Ba$_{2}$MgO$_{3}$ (P$\bar{3}$m1) by r2SCAN => hole eff. mass (directional harmonic avg.) 1.050 m₀
AuCd$_{3}$ (P6$_{3}$cm) by r2SCAN => DOS at the Fermi level 0.20 per eV per atom
NH$_{4}$AgMoSe$_{4}$ (P1) by r2SCAN+rVV10 => average Bader volume of Ag 21.4 Å^3, average Bader volume of Mo 15.5 Å^3, average Bader volume of N 15.7 Å^3, average Bader volume of H 3.3 Å^3, average Bader volume of Se 33.0 Å^3
Ag$_{2}$HgSnSe$_{2}$S$_{2}$ (Fmm2), negative charge carriers (e⁻) by r2SCAN+SOC (remark: The undoped crystal's own electrons and holes change the coefficient by 10 μV/K or more up to 10¹⁸ per cm³ at 300 K, up to 10¹⁹ at 600 K and up to 10¹⁹ at 900 K, and the second set's often at heavier doping and lower temperature too. Those values hang on the gap, and on giving electrons and holes the same relaxation time. r2SCAN usually makes a gap too narrow. HSE06 gives these bands a gap of 0.59 eV) => Seebeck coefficient α for a doping density of 1e+18/cm³ at 300 K -101 μV K⁻¹, Seebeck coefficient α for a doping density of 1e+19/cm³ at 300 K -53 μV K⁻¹
Na$_{10}$O$_{3}$Cl$_{4}$ (I4/mmm) by r2SCAN => formation energy from the elements -1.69 eV atom⁻¹
ordered BaTe$_{0.8}$Se$_{0.2}$ (Immm), temperature: 300 K by r2SCAN+rVV10 => phonon frequency at 50% of cumulative κ$_{lat}$ (grain size 100 nm) 52 1/cm, phonon frequency at 90% of cumulative κ$_{lat}$ (grain size 100 nm) 88 1/cm
Pb$_{5}$SnS$_{4}$Se$_{2}$ (P$\bar{3}$m1) by optB88-vdW (remark: doubtful: it includes the strain energy of another functional's geometry) => formation energy from the elements -0.72 eV atom⁻¹
P-3m1 MgO2H2(0001) on Pnma CaSc2O4(100) by r2SCAN+rVV10 => interface separation energy 0.850 J/m², shortest distance across the interface 1.51 Å, interfacial dipole energy -1.10 eV
HoTaO$_{4}$ (C2/c), titanium dopant on a tantalum site by r2SCAN with HSE06 band edges (remark: 4f levels left out) => E(-/0) - E$_{VBM}$ 1.11 eV, E$_{CBM}$ - E(-/0) 4.61 eV, E(2-/-) - E$_{VBM}$ 5.19 eV, E$_{CBM}$ - E(2-/-) 0.53 eV
FeTi2(PO4)3 (R-3c), (01-12) surface, ending in half a plane of Fe over O by r2SCAN => m$_{loc}$ of the uppermost Fe sites 3.14 μB
C$_{10}$H$_{12}$N$_{2}$O$_{8}$Te$_{2}$ (P$\bar{1}$) by HSE06+D3 => crystal density 2.426 g/cm³, average nearest-neighbor distance 1.259 Å, cell parameter a 6.525 Å, b-axis length 7.214 Å, lattice constant c 8.587 Å, average Te-site bond length (3 nearest neighbors) 1.825 Å
Sn$_{2}$Te$_{2}$Se (Pnma) by r2SCAN+rVV10 => weighted surface energy of the Wulff shape 0.32 J/m², area fraction of the dominant facet family in the Wulff shape 36 %, Wulff shape flatness 1.23, elongation of the equilibrium crystal shape 1.575, sphericity of the Wulff shape 0.90, formation energy of a 5-nanometer particle -0.193 eV atom⁻¹
tetragonal Pt$_{2}$Si by revPBE+D3 => formation energy from the elements -0.74 eV atom⁻¹ [experiment: formation enthalpy -213 kJ/mol, or -0.737 eV/atom (298 K)]
Ba$_{2}$CaSnS$_{4}$ (P2/m) by r2SCAN+rVV10 => volume per atom 28.0 A^3/atom
tetragonal BiCoO$_{3}$ (P4mm) by a test of r2SCAN's magnetic order (no splitting calculated) (remark: not an altermagnet) => average altermagnetic spin splitting (HSE06) 0.000 eV
Sn2Nb2O7 (C2/m), electrons by HSE06+SOC => Seebeck coefficient α for a doping density of 1e+18/cm³ at 600 K -721 μV K⁻¹, Seebeck coefficient α for a doping density of 1e+19/cm³ at 600 K -523 μV K⁻¹, Seebeck coefficient α for a doping density of 1e+20/cm³ at 600 K -329 μV K⁻¹, Seebeck coefficient α for a doping density of 1e+21/cm³ at 600 K -160 μV K⁻¹